| crystal | space group | method | remark | result |
|---|---|---|---|---|
| L12 PdNi₃ | Pm3̄m | WC | - | net magnetic moment 2.40 μB/formula unit |
| ScNi2TaO6 | R3 | TASK | - | total magnetic moment per formula unit 0.00 μB |
| Sr2Mn4Si3Ge | Amm2 | BEEF-vdW | another spin order may be lower | magnetic moment 7.87 μB/formula unit |
| Ni₂La₃B₂N₃ | I4/mmm | r2SCAN | - | total spin moment per formula unit 0.00 μB |
| SnCo₄MnZr₂ | I4₁/amd | PBE | - | magnetic moment per formula unit 7.02 μB |
| high-pressure orthorhombic iron tetraphosphide | - | r2SCAN | - | total magnetic moment 0.00 μB/formula unit |
| CaGeN₂ | R3̄m | r2SCAN | - | total magnetic moment 0.00 μB/formula unit |
| Al₂WC₂O | R3m | r2SCAN | - | M_tot per f.u. 0.00 μB |